Computed values

| Crystal | Space group | Method | Result |
|---|---|---|---|
| Mg3SeTe2 | Cm | HSE06 | volume of the unit cell (Z = 2) 371.9 Å³ |
| In2Al2P3As | Cm | r2SCAN | volume of the unit cell 377.4 Å³; number of atoms in the cell 16; volume per atom 23.59 Å³ |